Calculated properties

With PBE, we obtain for C1b MnAuSb (remark: not the ground state) a magnetic moment of 4.61 μB per formula unit.
Calculations on PuGa2 (space group P6/mmm, #191) with HSE06 (remark: doubtful: it relaxed to a cell whose proportions differ from the given one's by over 8%) yield a magnetic moment of 5.63 μB/formula unit.
With r2SCAN, we obtain for LuCdB (space group P-3m1, #164) a M_tot per f.u. of 0.00 μ_B.
With r²SCAN+rVV10, we obtain for PdGe2 (space group Pa-3, #205) a net moment per formula unit of 0.00 μB.
Calculations on PbBrCl (space group P4/nmm) with r²SCAN+rVV10 yield a total magnetic moment of 0.00 μB per formula unit.
Calculations on CsGaP (space group C2/m, #12) with r2SCAN yield a magnetic moment of 0.00 μB per formula unit.
Calculations on Mg2Mn3Se3S2 (space group I4/mmm, #139) with r2SCAN yield a net magnetic moment of 0.00 μB per formula unit.
With r²SCAN+rVV10, we obtain for Ba2CaRuFe2O9 (space group P-3m1) (remark: another spin order may be lower) a magnetic moment of 11.58 μB/formula unit.
Calculations on L21 MnCo2Al with PBEsol yield a total magnetic moment of 4.02 μB per formula unit.
With r²SCAN+rVV10, we obtain for Cd3Se4 (space group P-421m, #113) a magnetic moment of 0.00 μB per formula unit.
With r2SCAN, we obtain for Ca3In2O6 (space group C2/m, #12) a net moment of 0.00 μB/formula unit.
Calculations on BiMg2AlO6 (space group R3) with r2SCAN yield a total spin moment per formula unit of 0.00 μB.
Calculations on Fe3Pt4Ga (space group P4/mmm, #123) with r2SCAN yield a net moment of 10.87 μB/formula unit.
Calculations on KCu9Si4 (space group I4/mcm) with r2SCAN yield a total spin moment of 0.00 μB/formula unit.
With r2SCAN, we obtain for RuPd7 (space group P63/mmc, #194) a magnetic moment of 5.55 μB/formula unit.
Calculations on LiCuO (space group I4/mmm, #139) with HSE06 yield a total spin moment per formula unit of 0.00 μB.
With BEEF-vdW, we obtain for L11 PtCo (space group R-3m) a total spin moment per formula unit of 2.15 μB.
With r²SCAN+rVV10, we obtain for PaHSBr (space group R3m, #160) a total spin moment of 1.0 μB/formula unit.
Calculations on Pb2CdWO6 (space group R3, #146) with r2SCAN yield a total spin moment of 0.00 μB per formula unit.
With r2SCAN, we obtain for SrRu2SiBi2 (space group P4/nmm, #129) (remark: the magnetic order is undecided) a net magnetic moment of 0.19 μB per formula unit.
Calculations on Ti3MnNi2Al3 (space group P-62m, #189) with r2SCAN yield a magnetic moment of 0.68 μB/formula unit.
Calculations on NiW2O7 (space group C2/m, #12) with r²SCAN+U+rVV10 yield a net moment of 0.00 μB/formula unit.
Calculations on CaCo2In3 (space group Cmcm, #63) with r2SCAN yield a magnetic moment of 3.04 μB/formula unit.
With r²SCAN+rVV10, we obtain for CaRhTeO6 (space group P312) (remark: the magnetic order is undecided) a magnetic moment of 1.00 μB/formula unit.